DFT results

Be3Fe in P4/mmm, ε_[110] = +0.8%, uniaxial by rev-vdW-DF2 (remark: not the ground state) → density of states within about 0.4 eV of the Fermi energy 0.546 states/eV per atom, maximum local spin moment 1.022 μB, E_strained − E_unstrained 0.488 meV per atom, uniaxial stress (tension positive) 1.967 GPa
CuFe2Ru9 in P4/mmm, +1.5% isotropic strain within the (001) plane by PBEsol+SOC → density of states within about 0.4 eV of the Fermi energy 1.190 states/eV per atom, maximum local spin moment 1.227 μB, magnitude of the largest atomic orbital magnetic moment 0.042 μB
CaSSeY in R3m, neutral selenium-site vacancy (V_Se), 28 atoms per supercell by HSE06 → density of states within about 0.4 eV of the Fermi energy 0.326 states/eV per atom
Ag5Al6 in Immm by PBEsol+SOC → density of states within about 0.4 eV of the Fermi energy 0.336 states/eV per atom
Ga2AlN2As in Pm, neutral As interstitial, 24-atom cell by r²SCAN+D4 → density of states within about 0.4 eV of the Fermi energy 0.112 states/eV per atom
Al3Au5PdZr3 in Imm2 by AM05 → density of states within about 0.4 eV of the Fermi energy 0.325 states/eV per atom
VRu3 in Cmcm by HSE06 → density of states within about 0.4 eV of the Fermi energy 0.930 states/eV per atom
Hf3Zr3C2N4 in P3m1 by HSE06 → density of states within about 0.4 eV of the Fermi energy 0.218 states/eV per atom
Fe13Ge3 in Pm-3m, ε_[110] = +1.5%, uniaxial by HSEsol → density of states within about 0.4 eV of the Fermi energy 0.328 states/eV per atom, spin polarisation near the Fermi level -28.51 %, maximum local spin moment 3.056 μB
Au4Ta in I4/mmm by PBEsol (remark: doubtful: it relaxed to a cell whose proportions differ from the given one's by over 8%) → density of states within about 0.4 eV of the Fermi energy 0.448 states/eV per atom
InLa2Ni4Pb in P2/m, SL with (m, n) = (2, 2) by PBEsol → density of states within about 0.4 eV of the Fermi energy 0.708 states/eV per atom
Hf3N7Ti4 in R-3m, carbon-for-nitrogen substitution (C_N) (site 1 of 4), dopant: C, 4.76% by PBEsol → density of states within about 0.4 eV of the Fermi energy 0.355 states/eV per atom
Sc2Rh4ZnGa in P4/mmm by HSE06 → density of states within about 0.4 eV of the Fermi energy 0.245 states/eV per atom
Mg2YAg in F-43m by r²SCAN-L → density of states within about 0.4 eV of the Fermi energy 0.600 states/eV per atom
C7HfNb2Ta4 in C2/m, neutral tantalum-site vacancy (V_Ta) (site 2 of 2), 28 atoms per supercell by r²SCAN+SOC → density of states within about 0.4 eV of the Fermi energy 0.250 states/eV per atom
NbCrB3 in Amm2, 1 + 1 superlattice by PBEsol → density of states within about 0.4 eV of the Fermi energy 0.488 states/eV per atom, spin polarisation near the Fermi level 9.80 %, maximum local spin moment 1.124 μB
Ti4NiC2 in Cmcm, Fe substituting for Ni, 1 in 6 by HSE06 → density of states within about 0.4 eV of the Fermi energy 0.359 states/eV per atom
MoP in P-6m2 by HISS → density of states within about 0.4 eV of the Fermi energy 0.293 states/eV per atom
AuPd2Sn in P4/mmm by r²SCAN+D3(BJ) → density of states within about 0.4 eV of the Fermi energy 0.468 states/eV per atom
Al4Co5Ge in P4/mmm, FM ordering by r2SCAN → density of states within about 0.4 eV of the Fermi energy 0.354 states/eV per atom, spin polarisation near the Fermi level 41.26 %, maximum local spin moment 0.773 μB
Co2Mn3Ni2Pt in Fmm2, -2.4% isotropic strain within the (001) plane by HSEsol (remark: doubtful: the run may have ended in a false, metastable or unconverged electronic or spin state) → density of states within about 0.4 eV of the Fermi energy 0.309 states/eV per atom, maximum local spin moment 3.929 μB
AsGe2P in Aem2, SL with (m, n) = (2, 2) by r2SCAN → density of states within about 0.4 eV of the Fermi energy 0.230 states/eV per atom
Zr2Mn2Co2SnPb in P-4m2, 1 + 1 superlattice by r2SCAN (remark: not the ground state) → density of states within about 0.4 eV of the Fermi energy 0.764 states/eV per atom, spin polarisation near the Fermi level -68.56 %, maximum local spin moment 3.618 μB
AlCu4GaS6 in Cm, -1.2% isotropic strain within the (001) plane by r²SCAN+D4 → density of states within about 0.4 eV of the Fermi energy 0.494 states/eV per atom, E_strained − E_unstrained 2.638 meV per atom, direction-averaged in-plane stress σ_ip (positive for tension) -1.939 GPa
AgPd3Se6 in R3, bromine-for-selenium substitution (Br_Se) (site 1 of 2), sublattice concentration 1/24 by N12 (remark: doubtful) → density of states within about 0.4 eV of the Fermi energy 0.493 states/eV per atom
Se5Ta in Cmcm, at 4.5 GPa by vdW-DF-cx → density of states within about 0.4 eV of the Fermi energy 0.341 states/eV per atom
Cu9In2Mg in C2/m, neutral copper-site vacancy (V_Cu) (site 1 of 3), 36 atoms per supercell by HSE06 → density of states within about 0.4 eV of the Fermi energy 0.295 states/eV per atom
Pd6Sn2Te in P-62m, lead-for-palladium substitution (Pb_Pd) (13-fold site), sublattice concentration 1/18 by r²SCAN+rVV10 → density of states within about 0.4 eV of the Fermi energy 0.409 states/eV per atom
Se2Te4Zr3 in P-3m1 by r2SCAN → density of states within about 0.4 eV of the Fermi energy 0.247 states/eV per atom
Al3B3N5Sb in Cm by r²SCAN+D3(BJ) → density of states within about 0.4 eV of the Fermi energy 0.138 states/eV per atom
Ag3AuSb4Te4 in P1, Cm site ordering by r2SCAN → density of states within about 0.4 eV of the Fermi energy 0.275 states/eV per atom
Co5Si in Cmmm, spin-paired calculation by PBEsol → density of states within about 0.4 eV of the Fermi energy 1.663 states/eV per atom, total energy with respect to the ferromagnetically initialised solution 37.53 meV per Co atom